triclinic ScTi9N10 (space group P-1)
functional: DFT (r2SCAN)
unit cell volume (Z = 1): 192.8 Å³

LiMnAsO4 (space group Pnma)
functional: CHGNet 0.3.0 (machine-learned potential)
remark: not the ground state
unit cell volume (28 atoms): 339.8 Å³

tetragonal Cs2HgO2 (space group I4/mmm)
functional: DFT-LDA
unit cell volume: 263.4 Å³
number of atoms in the cell: 10

monoclinic Sr2YAlAg2Se6 (space group Cm)
functional: SevenNet-l3i5 (machine-learned potential)
unit cell volume: 602.3 Å³
number of formula units Z: 2

Ra2Bi3SbO12 (space group C2)
functional: PET-MAD-S 1.6 (machine-learned potential)
unit cell volume: 626.7 Å³
number of atoms in the cell: 36
volume per atom: 17.41 Å³

tetragonal Cu4TiS4 (space group I-42m)
functional: DFT (r2SCAN)
unit cell volume (Z = 2): 319.7 Å³

orthorhombic CaNiFeO(PO4)2 (space group Pnma)
functional: r2SCAN+U
unit cell volume: 658.0 Å³
number of atoms in the cell: 56

rhombohedral W8SiC3 (space group R-3m)
functional: r2SCAN+rVV10
unit cell volume (hexagonal axes): 475.3 Å³
number of formula units Z: 3

trigonal Hg3GeO2F6 (space group P-3m1)
functional: r2SCAN+rVV10
unit cell volume: 191.8 Å³
number of formula units Z: 1
volume per atom: 15.98 Å³

anti-CdCl2-type caesium oxide
functional: DFT (r2SCAN)
unit cell volume (hexagonal axes, Z = 3): 309.5 Å³

orthorhombic Cd4ZnS4Te (space group Imm2)
functional: DFT (PBEsol)
unit cell volume: 503.3 Å³
number of formula units Z: 2
volume per atom: 25.17 Å³

orthorhombic TiP2S6 (space group Fdd2)
functional: MACE-MPA-0 (machine-learned potential)
unit cell volume (Z = 8): 1920 Å³
volume per atom: 26.67 Å³

rhombohedral Ba2BN2Br (space group R-3m)
functional: PET-OMAD-S (machine-learned potential)
unit cell volume (hexagonal axes): 447.2 Å³
number of atoms in the cell: 18

trigonal GST-147
functional: rVV10
unit cell volume (12 atoms): 397.3 Å³

NbSbO5 (space group Cc)
functional: MACE-MPA-0 (machine-learned potential)
unit cell volume (Z = 4): 347.3 Å³

K3ReF8 (space group P63mc)
functional: DFT (r2SCAN)
unit cell volume (Z = 2): 369.4 Å³

rhombohedral ZnCoFe4O8 (space group R3m)
functional: r2SCAN+U
unit cell volume (hexagonal axes): 448.6 Å³
number of atoms in the cell: 42

tetragonal indium tellurate (space group P4_2/mnm)
functional: r2SCAN+rVV10
unit cell volume (Z = 2): 220.7 Å³
volume per atom: 12.26 Å³

monoclinic FeMoF6 (space group P2/m)
functional: r2SCAN+U
unit cell volume (48 atoms): 773.3 Å³

tetragonal TaWGeSi3 (space group P4mm)
functional: DFT (r2SCAN)
unit cell volume (Z = 1): 86.06 Å³

tetragonal MgPd4H4 (space group I4/m)
functional: DFT (r2SCAN)
unit cell volume (18 atoms): 174.8 Å³

tetragonal Ba4MnP4 (space group P4_2/nmc)
functional: r2SCAN+rVV10
unit cell volume (Z = 2): 558.9 Å³

trigonal MgCdZnSe3 (space group P3m1)
functional: MACE-MPA-0 (machine-learned potential)
unit cell volume (6 atoms): 127.6 Å³

MoWN4 (space group P-6m2)
functional: DFT (PBEsol)
unit cell volume: 112.7 Å³
number of formula units Z: 2
volume per atom: 9.388 Å³